{"compound": "PdAu2Sb4", "space_group": "C2/m", "method": "DFT-r2SCAN", "per-atom electron population of the occupied Sb(5p) states": 3.3, "centroid of the occupied Sb 5p PDOS (E_F = 0) [eV]": -3.39}
{"compound": "intermetallic LaY3", "space_group": "Cmcm", "method": "DFT-r2SCAN", "per-atom electron population of the occupied La(5d) states": 2.5, "centroid of the occupied La 5d PDOS (E_F = 0) [eV]": -1.06, "per-atom electron population of the occupied La(4f) states": 0.1, "centroid of the occupied La 4f PDOS (E_F = 0) [eV]": -0.56, "per-atom electron population of the occupied Y(4d) states": 1.9, "centroid of the occupied Y 4d PDOS (E_F = 0) [eV]": -0.92}